Task: estimate the r²SCAN with HSE06 band edges result for a film of Mo$_{2}$C on InAs(001) (remark: this method failed a lab check: a barrier's change between two contacts on one III–V crystal; this method failed a lab check: a barrier's change between two nitrides or other such compounds on Si or Ge).
Answer: φ$_{Bn}$ -0.28 eV and φ$_{Bp}$ 0.53 eV

Task: estimate the r2SCAN meta-GGA result for the (001) surface plane of CaBi$_{6}$V$_{4}$O$_{20}$ (P$\bar{1}$).
Answer: surface energy 0.48 J m-2

Q: What does Eliashberg theory (on r²SCAN's linear response, with PBEsol's spin-orbit correction) give for Ta2Nb3Mo2 (I4mm) (spin-orbit: if heavy)?
A: The superconducting critical temperature T$_{c}$ from the isotropic Eliashberg equations is 5.2 K, the anisotropic Eliashberg T$_{c}$ (r2SCAN, with any spin-orbit correction) is 5.5 K, the λ is 0.74, the r2SCAN logarithmically averaged phonon energy ħω_log, with the spin-orbit coupling correction if any is 15.5 meV, the linear specific heat coefficient γ$_{el}$ (r2SCAN, incl. any SOC correction) is 27.91 mJ/(mol K²) and the clean-limit London penetration depth (r2SCAN, with any spin-orbit correction) is 37 nm.

Q: What does WC give for a neutral Te interstitial in CdGeTeO6 (P312) (27-atom cell, from the pure elements) (remark: doubtful: it includes the strain energy of another functional's geometry)?
A: The E$_{f}$ is 4.44 eV.

Q: What does HSE06 hybrid DFT give for K$_{2}$Ac$_{2}$IrO$_{7}$ (R$\bar{3}$c)?
A: The calculated direct gap E$_{g}$^dir is 1.94 eV.

Task: estimate the r2SCAN meta-GGA result for Cs$_{3}$Rb$_{2}$AuBi$_{2}$ (R$\bar{3}$m) (remark: doubtful).
Answer: hole effective mass (harmonic mean over directions) 1.020 m₀

Task: estimate the r²SCAN+rVV10 result for the cubic PbS(100)/orthorhombic perovskite BaTiO$_{3}$(010) interface, lattice match 2.
Answer: work of separation 0.545 J m-2, shortest nearest-neighbour distance across the interface 2.39 Å and interfacial dipole energy -0.0389 eV

Q: What does r2SCAN meta-GGA give for Zn2YLaAs2O2 (P2_1/m, no. 11) (m/n superlattice, m = 2, n = 2)?
A: The heat of formation is -2.09 eV per atom.

Task: estimate the r2SCAN meta-GGA result for ScNi$_{4}$Bi (F$\bar{4}$3m).
Answer: CIELAB lightness L* 84, CIELAB a* 0.00, CIE 1976 b* coordinate 1 and CIE 1976 a,b chroma 1

Q: What does r2SCAN meta-GGA give for Pr2O2S (P-3m1)?
A: The 11 component of the elastic stiffness tensor in Voigt notation is 185 GPa, the 12 component of the elastic stiffness tensor in Voigt notation is 84.2 GPa, the 13 component of the elastic stiffness tensor in Voigt notation is 73.1 GPa, the 33 component of the elastic stiffness tensor in Voigt notation is 175 GPa, the 44 component of the elastic stiffness tensor in Voigt notation is 67.6 GPa and the 14 component of the elastic stiffness tensor in Voigt notation is -0.7 GPa.

Task: estimate the r²SCAN+SOC result for Ta5MnRu6 (Immm).
Answer: MAE/V 0.19 MJ/m³, anisotropy energy E$_{ani}$ 0.22 meV per magnetic atom, magnetic anisotropy field H$_{K}$ 1.3 T, hardness parameter κ 1.31, upper limit of the energy product 27 kJ/m³ and spin contribution to the magnetization 0.37 T

Q: What does r²SCAN+rVV10 give for PdC$_{10}$N$_{2}$H$_{10}$I$_{2}$ (C2/m)?
A: The average QTAIM charge of N is -1.28 e, the average QTAIM charge of H is 0.10 e, the average QTAIM charge of Pd is 0.51 e, the average QTAIM charge of C is 0.18 e and the average QTAIM charge of I is -0.39 e.